Calculated properties

- L12 CoPd3: r²SCAN ε′(633 nm) -13, Im(ε) at 633 nm 23
- BaMnCuAs2 (I-4m2, #119): r²SCAN ε′(633 nm) 8.4, Im(ε) at 633 nm 6.1
- Sc3Zn7Ga4 (C2/m): r²SCAN ε′(633 nm) 0.05, Im(ε) at 633 nm 26
- La3Mg3Pt2Cu (P-62m, #189): r²SCAN ε′(633 nm) -8.8, Im(ε) at 633 nm 17
- BaPtBr5 (C2/c, #15): r²SCAN+rVV10 ε′(633 nm) 4.2, Im(ε) at 633 nm 0.95
- SrLaPdGe2 (C2/m, #12): r²SCAN ε′(633 nm) 3.1, Im(ε) at 633 nm 15
- Ir2SnGe (Pmmn): r²SCAN ε′(633 nm) -3.3, Im(ε) at 633 nm 18
- Pt2ZnSi2 (C2/m, #12): r²SCAN ε′(633 nm) 12, Im(ε) at 633 nm 20
- LaMg2Au2Sn2 (R-3m): r²SCAN ε′(633 nm) 7.7, Im(ε) at 633 nm 23
- Fe2Ir (Cmcm, #63): r²SCAN ε′(633 nm) 0.37, Im(ε) at 633 nm 21
- Hf3Ti2As3 (P63/mcm): r²SCAN ε′(633 nm) 2.0, Im(ε) at 633 nm 19
- La2Ag3Zn (Pmm2, #25): r²SCAN ε′(633 nm) -12, Im(ε) at 633 nm 9.5
- LaPtGa3 (I-4m2, #119): r²SCAN ε′(633 nm) 1.7, Im(ε) at 633 nm 19
- Nb6RhAl (Pm-3, #200): r²SCAN ε′(633 nm) -11, Im(ε) at 633 nm 32
- Sn8Bi (I4/mmm): r²SCAN ε′(633 nm) -41, Im(ε) at 633 nm 22
- La2IrPt3Al4 (P-4m2, #115): r²SCAN ε′(633 nm) -3.8, Im(ε) at 633 nm 15
- Hf4C2BiSb (P-6m2, #187): r²SCAN ε′(633 nm) -4.8, Im(ε) at 633 nm 17
- Ca3La5Se8 (R-3m): r²SCAN+rVV10 ε′(633 nm) 1.3, Im(ε) at 633 nm 2.7
- SrPtN (P4/mmm, #123): r²SCAN ε′(633 nm) -1.3, Im(ε) at 633 nm 2.4
- Ru4RhPt4 (I4/mmm, #139): r²SCAN ε′(633 nm) -36, Im(ε) at 633 nm 40
- Ti4Rh15Sn (P4/mmm, #123): r²SCAN ε′(633 nm) -3.8, Im(ε) at 633 nm 40
- SrYAl4 (F-43m, #216): r²SCAN ε′(633 nm) 0.94, Im(ε) at 633 nm 25
- CaPd6Zn5 (Cmmm, #65): r²SCAN ε′(633 nm) -7.5, Im(ε) at 633 nm 12
- ScHfNi2Al4 (Amm2, #38): r²SCAN ε′(633 nm) -1.5, Im(ε) at 633 nm 21